DFT results

Measurements on As2Te3 (C2/m) find a band gap of 1.0 eV (298 K).
Q: What does HSE06+D3 give for As2Te3 (arsenic(III) telluride) (space group C2/m, no. 12)?
A: The theoretical band gap is 0.6 eV.

Q: What does r2SCAN give for SrNb4O8 (space group Cm)?
A: The C46 is -12.7 GPa.

Task: estimate the r2SCAN+U result for B2Li4MnO6 (space group Pnnm, no. 58).
Answer: net spin moment 0.0 μB per atom

Q: What does r2SCAN+rVV10 give for Sr4BiSbN (space group Cmcm)?
A: The partial DOS of Sr 4d states at EF per eV and Sr atom is 0.18, the partial DOS of Bi 6s states at EF per eV and Bi atom is 0.004, the partial DOS of Bi 6p states at EF per eV and Bi atom is 0.92, the partial DOS of Sb 5s states at EF per eV and Sb atom is 0.004, the partial DOS of Sb 5p states at EF per eV and Sb atom is 0.75 and the partial DOS of N 2p states at EF per eV and N atom is 1.13.

Q: What does HSE06 give for BaKO8Ru2 (space group C2/m, no. 12)?
A: The theoretical single-spin-channel band gap is 4.03 eV.

Q: What does r2SCAN+rVV10 give for NiSnTe3 (space group R-3, no. 148)?
A: The theoretical band gap is 0.0 eV.

Task: estimate the r2SCAN+rVV10 result for Ca2HfSb4Y (space group P2/m, no. 10).
Answer: C44 43.3 GPa, C55 41.9 GPa, C66 30.2 GPa, C15 -19.4 GPa, C25 20.4 GPa and C35 -0.8 GPa

Task: estimate the anisotropic Eliashberg theory in r2SCAN result for C6Ca (space group P6_3/mmc, no. 194) (spin-orbit: if heavy).
Answer: anisotropic Migdal–Eliashberg critical temperature Tc (r²SCAN, SOC-corrected where applicable) 15.5 K

Task: estimate the r2SCAN result for GeNiTi (112) (space group Pnma, no. 62) (no spin).
Answer: surface energy per unit area 2.0 J m-2

Q: What does r2SCAN give for TlScMo2O8 (space group P-3m1)?
A: The ε∞ is 3.41, the ε0 − ε∞ is 8.03, the optical refractive index is 1.85, the double refraction is 0.085, the below-gap reflectance is 0.088 and the electronic polarizability αe is 23.1 Å³ per formula unit.

Task: estimate the LAK result for ScSe2 (space group P4/nmm, no. 129).
Answer: electronic DOS in a window of about ±0.4 eV centered on the Fermi energy 0.170 states/eV per atom

Q: What does r2SCAN give for Ba3Ca2O12SrW2 (space group P1, no. 1) (at 300 K)?
A: The wavenumber below which vibrational modes carry 50% of the heat current is 59 1/cm and the wavenumber below which vibrational modes carry 90% of the heat current is 359 1/cm.

Task: estimate the r2SCAN result for Ge4Sn (space group Imma, no. 74) (+2.4% biaxial strain in the (100) plane) (remark: without LO-TO splitting).
Answer: highest phonon wavenumber at q = 0 (without LO–TO splitting) 267 1/cm

Q: What does r2SCAN give for the (001) surface of Ti2Pd3 (space group Cmcm) (ending in Ti2Pd3 over Ti2Pd3)?
A: The outward relaxation of surface Ti atoms relative to the slab center is -0.04 Å.

Task: estimate the HSE06 result for Cl substituting for O (ClO) in MgO5Zn4 (space group P3m1, no. 156) (site 1b at 1/3 2/3 0.82).
Answer: (0/+) CTL above the VBM 2.67 eV and (0/+) CTL below the CBM 0.05 eV

Task: estimate the HISS result for BeN2OZn3 (space group P4/mmm, no. 123).
Answer: stiffness matrix element C44 35.62 GPa, Poisson's ratio from the Hill-averaged bulk and shear moduli 0.370, polycrystalline longitudinal sound velocity 6.238 km s⁻¹, S-wave velocity of the polycrystalline material 2.832 km s⁻¹ and Debye temperature ΘD from the average sound velocity 440.9 K